Simulation summary

LiBiO$_{3}$ in Pccn was studied in r²SCAN, on the structure from r²SCANh, of the electrons alone, at long wavelengths, where its n (r²SCAN) equals 2.324 and its birefringence calculated with r²SCAN equals 0.071.